First-principles data

orthorhombic NdRhO3(100)/perovskite GdScO3(100) heterojunction | r2SCAN+rVV10 with HSE06 band edges (remark: 4f levels left out) | valence offset (film less substrate): 1.28 eV | conduction offset (film less substrate): -2.74 eV
hexagonal WTiZr3Si3 [P-6c2], Hf_Zr, substituted fraction x = 1/12 | r2SCAN-L | density of states within about 0.4 eV of the Fermi level: 0.597 states/eV per atom